Calculated properties

With MACE-MPA-0 (machine-learned potential), we obtain for orthorhombic FeCoNi6 (space group Cmcm) a unit cell volume (Z = 4) of 354.0 Å³.
With DFT-PBEsol, we obtain for CoPSe (space group Pmn21) a unit cell volume of 173.3 Å³, a number of formula units Z of 4 and a volume per atom of 14.44 Å³.
With PET-OMat-S (machine-learned potential), we obtain for tetragonal Ti3MoWRh (space group I4/mmm) a unit cell volume of 374.1 Å³, a number of atoms in the cell of 24 and a volume per atom of 15.59 Å³.
Calculations on rhombohedral GaSb3Se4Te2 (space group R3m) with rVV10 yield a unit cell volume (hexagonal axes, 30 atoms) of 857.1 Å³.
Calculations on Zr2GeSiO8 (space group P3m1) with DFT-PBEsol yield a unit cell volume (12 atoms) of 284.9 Å³ and a volume per atom of 23.74 Å³.
Calculations on cubic Sr2NiSbO6 (space group Fm-3m) with DFT-PBEsol yield a unit-cell volume of 477.1 Å³ and a number of atoms in the cell of 40.
Calculations on monoclinic Ca2BiF (space group P21/c) with DFT-PBEsol yield a volume of the unit cell of 410.7 Å³ and a number of atoms in the cell of 16.
Calculations on orthorhombic YAg4Ga (space group Cmmm) with rMS-RPBEl yield a cell volume V (12 atoms) of 235.2 Å³.